{"compound": "Cs2HgTe", "space_group": "Fm-3m", "method": "vdW-DF-C09", "cell volume V (16 atoms) [Å³]": 647.8, "volume per atom [Å³]": 40.49}
{"compound": "TiMoN", "space_group": "P3m1", "method": "PET-OMat-S (machine-learned potential)", "cell volume V [Å³]": 36.90, "number of formula units Z": 1}
{"compound": "Ni5GeGa", "space_group": "P4/mmm", "method": "BLYP", "cell volume V (7 atoms) [Å³]": 92.09, "volume per atom [Å³]": 13.16}
{"compound": "Bi2FeGaO6", "space_group": "P1", "method": "r2SCAN meta-GGA", "cell volume V [Å³]": 133.2, "number of formula units Z": 1, "volume per atom [Å³]": 13.32}
{"compound": "Zr2CAs", "space_group": "R3m", "method": "r2SCAN meta-GGA", "cell volume V (hexagonal axes, 12 atoms) [Å³]": 198.2}
{"compound": "MnZn2InN", "space_group": "P4/mmm", "method": "MACE-MPA-0 (machine-learned potential)", "cell volume V [Å³]": 74.45, "number of formula units Z": 1}
{"compound": "Sc4InBP6", "space_group": "P3m1", "method": "GGA-PBEsol", "cell volume V [Å³]": 258.8, "number of atoms in the cell": 12}
{"compound": "Mn4Pd3Ni", "space_group": "P4/mmm", "method": "GGA-PBEsol", "cell volume V [Å³]": 110.1, "number of formula units Z": 1}
{"compound": "PdSn2", "space_group": "I41/acd", "method": "rVV10", "cell volume V [Å³]": 1115, "number of formula units Z": 16}
{"compound": "InGa5Al2Se8", "space_group": "P3m1", "method": "PET-OMAD-S+D3(BJ) (machine-learned potential)", "cell volume V [Å³]": 376.3, "number of formula units Z": 1}
{"compound": "GaAlP2", "space_group": "R3m", "method": "SevenNet-l3i5 (machine-learned potential)", "cell volume V (hexagonal axes) [Å³]": 249.3, "number of formula units Z": 3, "volume per atom [Å³]": 20.77}
{"compound": "NiSi2", "space_group": "I4/mcm", "method": "GFN1-xTB (tight binding)", "cell volume V (12 atoms) [Å³]": 174.9}
{"compound": "NaCu2F6", "space_group": "Imma", "method": "r2SCAN meta-GGA", "cell volume V [Å³]": 515.9, "number of formula units Z": 4}
{"compound": "NaPaIr2", "space_group": "Fm-3m", "method": "r2SCAN meta-GGA", "cell volume V [Å³]": 295.5, "number of atoms in the cell": 16}
{"compound": "GaAl3PAs3", "space_group": "Pmm2", "method": "r2SCAN meta-GGA", "cell volume V [Å³]": 177.8, "number of atoms in the cell": 8}
{"compound": "HfSnW2O10", "space_group": "Pm", "method": "r2SCAN meta-GGA", "cell volume V [Å³]": 179.9, "number of atoms in the cell": 14}
{"compound": "Mo3Te4", "space_group": "R-3", "method": "GGA-PBEsol", "cell volume V (hexagonal axes) [Å³]": 1039, "number of formula units Z": 6, "volume per atom [Å³]": 24.73}
{"compound": "Ruddlesden-Popper Sr2SnO4", "space_group": "I4/mmm", "method": "CHGNet 0.3.0 (machine-learned potential)", "cell volume V (14 atoms) [Å³]": 215.0}
{"compound": "ordered TiS0.5Se0.5Te", "space_group": "P3m1", "method": "DFT-LDA", "cell volume V (6 atoms) [Å³]": 132.8}
{"compound": "SrLa2O4", "space_group": "I-42d", "method": "r2SCAN meta-GGA", "cell volume V (28 atoms) [Å³]": 429.8, "volume per atom [Å³]": 15.35}
{"compound": "ZrTi5V2Mn4C2", "space_group": "I-4m2", "method": "r2SCAN meta-GGA", "cell volume V [Å³]": 792.4, "number of formula units Z": 4}
{"compound": "RbCdBr3", "space_group": "Pnma", "method": "GGA-PBE", "cell volume V (20 atoms) [Å³]": 675.6}
{"compound": "ordered Al0.25Ga0.75Te", "space_group": "Pm-3m", "method": "PET-MAD-S 1.6 (machine-learned potential)", "cell volume V [Å³]": 199.8, "number of atoms in the cell": 8}
{"compound": "Tl3BiF6", "space_group": "Fm-3m", "method": "SevenNet-0 (machine-learned potential)", "cell volume V [Å³]": 947.5, "number of formula units Z": 4, "volume per atom [Å³]": 23.69}
{"compound": "AuIn2", "space_group": "Pnma", "method": "r2SCAN meta-GGA", "cell volume V (Z = 4) [Å³]": 270.5}
{"compound": "PbCdTe2", "space_group": "P-6m2", "method": "DFT-LDA", "cell volume V [Å³]": 303.7, "number of formula units Z": 2}
{"compound": "CuHg2GaTe4", "space_group": "I-42m", "method": "r2SCAN+rVV10", "cell volume V (16 atoms) [Å³]": 490.6}
{"compound": "LiCN", "space_group": "Pnma", "method": "GGA-PBEsol", "cell volume V (12 atoms) [Å³]": 208.7}
{"compound": "TlMnCl3", "space_group": "Pnma", "method": "GGA-PBEsol", "cell volume V (Z = 4) [Å³]": 482.3, "volume per atom [Å³]": 24.11}
{"compound": "Zr2P3S", "space_group": "P4mm", "method": "r2SCAN meta-GGA", "cell volume V (6 atoms) [Å³]": 101.9}
{"compound": "NaDyCl4", "space_group": "P2/c", "method": "r2SCAN+rVV10", "cell volume V [Å³]": 318.6, "number of atoms in the cell": 12}
{"compound": "Sc3ZrB8", "space_group": "P6/mmm", "method": "r2SCAN meta-GGA", "cell volume V [Å³]": 121.3, "number of formula units Z": 1}